We ran DFT (r2SCAN) on La3Co2Ni7 (R-3m) and found that its N(E_F) is 0.84 per eV per atom.
We ran DFT (r2SCAN) on PdPtAu2Sn6 (P2_1/c) and found that its N(E_F) is 0.32 per eV per atom.
We ran DFT (r2SCAN) on La2AuGa (Amm2) and found that its N(E_F) is 0.79 per eV per atom.
We ran DFT (r2SCAN) on Sc6PdGa2 (Immm) and found that its N(E_F) is 0.59 per eV per atom.
When Sn5AsTe4 (I4/mmm) is calculated with r²SCAN+rVV10, the N(E_F) is 0.37 per eV per atom.
We ran DFT (r2SCAN) on Ag8BSe6 (Pmn2_1) and found that its N(E_F) is 0.55 per eV per atom.
When LaTc2C2 (Fddd) is calculated with DFT (r2SCAN), the N(E_F) is 0.41 per eV per atom.
We ran DFT (r2SCAN) on TiCrSi4 (P2) and found that its N(E_F) is 0.33 per eV per atom.
We ran DFT (r2SCAN) on La8Ir4Au (R-3m) and found that its N(E_F) is 0.86 per eV per atom.
We ran r²SCAN+rVV10 on Nb2CTeSe (P3m1) and found that its N(E_F) is 0.19 per eV per atom.
We ran DFT (r2SCAN) on PdPtAu (P3m1) and found that its N(E_F) is 1.07 per eV per atom.
We ran DFT (r2SCAN) on La5Ag3 (P63/mcm) and found that its N(E_F) is 1.15 per eV per atom.